Calculated properties

According to PBE+D3(BJ), BiVTe4 in No. 187 has a unit cell volume (6 atoms) of 161.1 Å³.

According to SevenNet-0 (machine-learned potential), Cs2PbCdBrCl5 in No. 47 has a unit cell volume (Z = 1) of 349.4 Å³ and a volume per atom of 34.94 Å³.

According to GFN1-xTB (tight binding), SiC3 in No. 44 has a unit cell volume (Z = 4) of 133.7 Å³ and a volume per atom of 8.353 Å³.

At the r2SCAN meta-GGA level, KIrPtSb2 in No. 129 shows a unit cell volume (10 atoms) of 256.4 Å³.

According to HSE12s, PuIn3 in No. 221 (remark: not the ground state) has a unit cell volume (4 atoms) of 100.8 Å³ and a volume per atom of 25.20 Å³.

According to PET-OMat-S (machine-learned potential), VCo4Ga3 in No. 63 has a unit cell volume of 383.9 Å³ and a number of formula units Z of 4.

At the DFT (PBEsol) level, MoSiSb in P4/nmm shows a unit cell volume of 102.8 Å³, a number of formula units Z of 2 and a volume per atom of 17.14 Å³.

According to r2SCAN meta-GGA, LiMn3Te4 in No. 215 has a unit cell volume of 248.2 Å³ and a number of atoms in the cell of 8.